DFT results

According to r2SCAN+DMFT at 600 K with a fixed double counting, Ni<sub>3</sub>MgS<sub>4</sub> [No. 166] (double counting: fixed, bands: r2scan, kelvin: 600) has a magnetic-ion contribution to the states at the poorer edge of the DMFT gap (0 if there is no gap or a wide band sets it) of 0.00 %.
At the r2SCAN+DMFT at 600 K with U = 7.8 eV, J = 0.92 eV and a fixed double counting level, Fe<sub>3</sub>La<sub>2</sub>CaC<sub>6</sub> [No. 38] (u: 7.8, j: 0.92, double counting: fixed, bands: r2scan, kelvin: 600) shows a magnetic-ion contribution to the states at the poorer edge of the DMFT gap (0 if there is no gap or a wide band sets it) of 0.00 %.
At the PBEsol+DMFT at 600 K with a fixed double counting level, IrMo<sub>5</sub>Nb<sub>6</sub> [No. 71] shows a magnetic-ion contribution to the states at the poorer edge of the DMFT gap (0 if there is no gap or a wide band sets it) of 0.00 %.
At the PBEsol+DMFT at 600 K with a fixed double counting level, Pd<sub>13</sub>Co<sub>2</sub>Ti<sub>5</sub> [No. 123] (double counting: fixed, bands: pbesol, kelvin: 600) shows a magnetic-ion contribution to the states at the poorer edge of the DMFT gap (0 if there is no gap or a wide band sets it) of 0.00 %.